Simulation summary

- D03 Ta3W (Fm-3m): PBEsol density of states within about 0.2 eV of the Fermi level 1.014 states/eV per atom, mean Fermi velocity 6.408 10⁵ m/s, Drude plasma energy (mean over directions) 8.559 eV, resistivity times mean free path, ρλ (mean over directions) 4.895 10⁻¹⁶ Ω m²
- ordered Sn₀.₅Ge₁.₅C (P3m1, trigonal), +1.6% biaxial strain in the (0001) plane: LDA (VWN) density of states within about 0.2 eV of the Fermi level 0.113 states/eV per atom
- TaAu (P4/mmm, tetragonal), on the lattice of TaPt: PBEsol+SOC density of states within about 0.2 eV of the Fermi level 0.711 states/eV per atom, mean Fermi velocity 6.070 10⁵ m/s
- Ni₂Se₃ (R3̄, rhombohedral): HSE06 density of states within about 0.2 eV of the Fermi level 0.450 states/eV per atom
- HfW₂ZrSi₄ (Pm, monoclinic): HSE06 density of states within about 0.2 eV of the Fermi level 0.111 states/eV per atom
- NbW₄ (I4/mmm, tetragonal): r²SCAN density of states within about 0.2 eV of the Fermi level 0.320 states/eV per atom, Drude plasma energy (mean over directions) 5.944 eV, Drude plasma energy (in the basal plane) 6.096 eV, Drude plasma energy (along c) 5.627 eV, resistivity times mean free path, ρλ (mean over directions) 12.90 10⁻¹⁶ Ω m², resistivity times mean free path, ρλ (in the basal plane) 12.24 10⁻¹⁶ Ω m²
- fcc titanium: AM05 density of states within about 0.2 eV of the Fermi level 1.629 states/eV per atom, mean Fermi velocity 3.578 10⁵ m/s
- W₃Pt (Pm3̄n, cubic), on the lattice of V3Pt: SCAN (remark: doubtful) density of states within about 0.2 eV of the Fermi level 0.733 states/eV per atom
- Mn₅Fe (P6̄2m, hexagonal), +2.25% shear strain between [11-20] and [1-100]: PBEsol density of states within about 0.2 eV of the Fermi level 1.240 states/eV per atom, energy relative to the unstrained cell 2.385 meV/atom, shear stress 3.205 GPa
- AlB₃As₄ (R3m, rhombohedral), at 20 GPa: GFN1-xTB (tight binding) density of states within about 0.2 eV of the Fermi level 0.089 states/eV per atom
- V5Se2S2 (C2/m), +2.4% biaxial strain in the (001) plane: HSE12s density of states within about 0.2 eV of the Fermi level 0.422 states/eV per atom, energy relative to the unstrained cell 13.91 meV/atom, mean in-plane stress, positive in tension 6.006 GPa
- TaRuPd₄ (F4̄3m, cubic): r²SCAN density of states within about 0.2 eV of the Fermi level 0.639 states/eV per atom, spin polarisation near the Fermi level -11.77 %, shear modulus (Hill average) 82.71 GPa, Young's modulus (Hill average) 218.9 GPa, elastic constant C11 307.4 GPa, elastic constant C12 156.4 GPa
- InAlTe₃ (R32, rhombohedral): r²SCAN density of states within about 0.2 eV of the Fermi level 0.089 states/eV per atom
- WMo₂ReS₈ (Cm, monoclinic), 2D form, 2 layers: rev-vdW-DF2 density of states within about 0.2 eV of the Fermi level 0.511 states/eV per atom
- Heusler MnCo₂Ge: r²SCAN-L density of states within about 0.2 eV of the Fermi level 0.328 states/eV per atom, mean Fermi velocity 5.049 10⁵ m/s, spin polarisation near the Fermi level 94.25 %, largest spin moment on one atom 3.135 μB [measured: ordered moment = 3.6 μB (L21, for Mn)]
- Sn2GeSi (Cm): LDA density of states within about 0.2 eV of the Fermi level 0.393 states/eV per atom
- Au₅Ag (P6̄2m, hexagonal): PBEsol density of states within about 0.2 eV of the Fermi level 0.298 states/eV per atom
- TiVFeCo (F-43m): r²SCAN density of states within about 0.2 eV of the Fermi level 0.764 states/eV per atom, mean Fermi velocity 2.704 10⁵ m/s, spin polarisation near the Fermi level 60.95 %, largest spin moment on one atom 1.596 μB
- SrPd₂P₄(100) surface (I4/mmm, tetragonal), 3.4 Å film: r²SCAN density of states within about 0.2 eV of the Fermi level 0.338 states/eV per atom
- MnAu₃Al (P2₁/m, monoclinic): HISS density of states within about 0.2 eV of the Fermi level 0.217 states/eV per atom, spin polarisation near the Fermi level -18.54 %, largest spin moment on one atom 4.510 μB
- LuYAsSb (R3m), on the lattice of LaYAsSb: OFR2 density of states within about 0.2 eV of the Fermi level 0.114 states/eV per atom
- ZrSnSSe₃ (Cm, monoclinic), +0.8% biaxial strain in the (100) plane: r²SCAN+D3(BJ)-ATM density of states within about 0.2 eV of the Fermi level 0.145 states/eV per atom, energy relative to the unstrained cell 1.128 meV/atom, mean in-plane stress, positive in tension 0.891 GPa
- CuNbGe (I4/mmm, tetragonal): r²SCAN density of states within about 0.2 eV of the Fermi level 0.235 states/eV per atom, resistivity times mean free path, ρλ (mean over directions) 26.57 10⁻¹⁶ Ω m², resistivity times mean free path, ρλ (in the basal plane) 22.87 10⁻¹⁶ Ω m²
- Cu₆MgAl (P6̄m2, hexagonal), on the lattice of Cu6ZnAl: HSE06 density of states within about 0.2 eV of the Fermi level 0.252 states/eV per atom
- VCo₄Al₃ (P4/mmm, tetragonal): r²SCAN density of states within about 0.2 eV of the Fermi level 0.507 states/eV per atom, spin polarisation near the Fermi level 67.28 %, largest spin moment on one atom 1.078 μB
- CoAuIn₄ (P4/mmm, tetragonal): PBEsol density of states within about 0.2 eV of the Fermi level 0.587 states/eV per atom, shear modulus (Hill average) 32.23 GPa, Young's modulus (Hill average) 86.22 GPa, elastic constant C11 127.4 GPa, elastic constant C12 69.60 GPa, elastic constant C13 69.00 GPa
- Fe₂CrCSn (P4/mmm, tetragonal): PBEsol density of states within about 0.2 eV of the Fermi level 0.914 states/eV per atom, spin polarisation near the Fermi level -10.39 %, shear modulus (Hill average) 114.4 GPa, Young's modulus (Hill average) 287.8 GPa, elastic constant C11 362.8 GPa, elastic constant C12 69.38 GPa
- Ir₇Sn (Fm3̄m, cubic), on the lattice of Ir7Al: PBEsol (remark: doubtful: the average over energy may be far from the value at the Fermi level itself, and can even change the other way) density of states within about 0.2 eV of the Fermi level 0.735 states/eV per atom
- SRO (SrRuO₃) (I4/mcm, tetragonal), -2% uniaxial strain along [001]: r²SCAN density of states within about 0.2 eV of the Fermi level 0.249 states/eV per atom, spin polarisation near the Fermi level -94.26 %, largest spin moment on one atom 1.229 μB, energy relative to the unstrained cell 4.244 meV/atom, uniaxial stress, positive in tension -5.899 GPa [measured: unstrained SrRuO3 (perovskite, Pnma): ordered moment = 1.4 μB (for Ru, neutron diffraction)]
- InVO₂ (R3̄m, rhombohedral): LDA density of states within about 0.2 eV of the Fermi level 0.886 states/eV per atom, mean Fermi velocity 1.880 10⁵ m/s, spin polarisation near the Fermi level 77.12 %, largest spin moment on one atom 1.385 μB
- SrRh₂B₂N (I4/mmm, tetragonal), at 10 GPa: optPBE-vdW density of states within about 0.2 eV of the Fermi level 0.244 states/eV per atom
- La2PdCuSi4 (Amm2), on the lattice of La2NiCuSi4: MS-B86bl density of states within about 0.2 eV of the Fermi level 0.268 states/eV per atom